Calculated properties

| compound | space group | method | distance to the convex hull [meV/atom] | cohesive energy [eV per atom] | DOS(E_F) [per eV per atom] | bare Sommerfeld coefficient [mJ/(mol K²)] | calculated density [g/cc] |
|---|---|---|---|---|---|---|---|
| Sr-Mg-Al compound Sr₂MgAl₇ | P-4m2, #115 | DFT (r2SCAN) | 0.0 | 3.29 | 0.22 | 5.2 | 2.82 |